Computed values

Formula  Symmetry  Case  Functional  Computed energy gap [eV]  experimental value
Lu3BiPd2N3  P4/mmm  -  DFT-PBE  0.00  -
PbTi2SnO6 (lead titanium tin oxide)  Pmm2, no. 25  -  DFT-PBEsol  1.22  -
B4 magnesium selenide  -  -  DFT-HSE06  3.64  MgSe (zinc blende, F-43m): band gap = 4.05 eV (300 K)
SnPO3F (tin(II) monofluorophosphate)  P1, no. 1  -  DD-r2SCANH with spin-orbit coupling  6.59  -
4H-tin(IV) selenide  -  -  DFT-HSE06  1.10  SnSe2 (P-3m1): band gap = 1.03 eV (n-type)
wurtzite aluminum nitride  P6_3mc, no. 186  at 4.5 gigapascals  DFT-PBE  4.19  AlN (adamantine, P63mc) at ambient pressure: band gap = 6.2 eV (300 K)
AcBr2Cl  Cmcm  -  r2SCAN+rVV10  4.20  -
TlAl2AsSe6  P1, no. 1  -  DFT-HSE06  1.94  -
zinc-blende InP  F-43m  -0.75% uniaxial strain along [001]  PBE0@PBE  1.96  unstrained InP (zinc blende, F-43m): band gap = 1.34 eV (300 K)
LiZn2AlS4 (lithium zinc aluminum sulfide)  I-4, no. 82  -  DD-RSH-CAM with spin-orbit coupling  4.89  -
NaAlGe (sodium aluminum germanide)  P4/nmm, no. 129  -  r2SCAN+rVV10  0.00  -
BaCu2S2 (barium copper sulfide)  I4/mmm, no. 139  (001) plane strained biaxially by +3%, remaining dimensions unchanged  PBE+D4  0.31  unstrained BaCu2S2 (phase not stated): band gap = 2.3 eV
Y2SnTe (yttrium tin telluride)  P4/mmm, no. 123  -  DFT-r2SCAN  0.00  -
NaH2PO4 (monosodium phosphate)  Cc, no. 9  -  DFT-HSE06  7.62  -
AcTeSe  Immm, no. 71  -  r2SCAN+rVV10  0.00  -
CaThF6  P-6  -  DFT-r2SCAN  7.33  -
LiSrP (lithium strontium phosphide)  Pnma, no. 62  -  DFT-HSE06  1.89  -
Sr2ZnN2  I4/mmm  -  HSE06@PBE  1.75  -
PdCuH (palladium copper hydride)  P4/mmm, no. 123  -  DFT-r2SCAN  0.00  -
quartz (silicon dioxide)  P3_221, no. 154  -  WC  5.64  band gap = 9.0 eV (quartz, approximate)
AlP3O9 (aluminum metaphosphate)  I-42d, no. 122  -  r2SCAN+rVV10  6.57  -
cubic perovskite rubidium lead trichloride  Pm-3m, no. 221  -  HSE06 with spin-orbit coupling  1.34  -
LuTaO4 (lutetium tantalate)  P2_1, no. 4  -  DFT-HSE06  4.92  -
AgPdBr5  P-1  -  r2SCAN+rVV10  0.00  -